Cs2PuF6 (P-3m1)
functional: r2SCAN+U
mean Bader charge (Cs): 0.93 e
mean Bader charge (Pu): 2.70 e
mean Bader charge (F): -0.76 e

melt-quenched amorphous germanium-tellurium-selenium (19 at.% Ge, 26 at.% Te and 55 at.% Se)
functional: r2SCAN+rVV10
remark: a learned potential made the glass
density: 4.658 g/cm³
Young's modulus: 16.681 GPa
mean coordination: 2.400
mean bond length: 2.471 Å
formation energy: -0.072 eV/atom

PuNiC<sub>2</sub> (Amm2)
functional: r2SCAN
electrons per atom (filled shells, Pu 6d): 2.1
band centre from the Fermi level (filled shells, Pu 6d): -4.48 eV
electrons per atom (filled shells, Pu 5f): 5.3
band centre from the Fermi level (filled shells, Pu 5f): -1.10 eV
electrons per atom (filled shells, Ni 3d): 8.6
band centre from the Fermi level (filled shells, Ni 3d): -3.01 eV

I4/mcm CoSn2(110) on P4/nmm Bi2OS2(001)
functional: r2SCAN+rVV10
remark: this method failed a lab check: work of separation
work of separation: 0.65 J/m²

FeAu<sub>3</sub>O<sub>6</sub> (C2/m)
functional: r2SCAN+U
hole mass (along b): 2.5 m_e
hole mass (at 4° from the normal to the bc plane): 2.5 m_e
hole mass (at 4° from c): 3.7 m_e

Mg<sub>4</sub>Au<sub>5</sub>Sn (P4/mmm)
functional: r2SCAN
interband ε2 (3 eV): 5.4
interband ε2 (5 eV): 2.9

CaGa (Cmcm), neutral Ca monovacancy, in the calcium-rich limit
functional: r2SCAN
formation energy: 2.2 eV

Ta3V2N5 (P-6m2), O substituting for N (site 1 of 3), 1 in 20
functional: HSE06
density of states within about 0.4 eV of the Fermi level: 0.095 states/eV per atom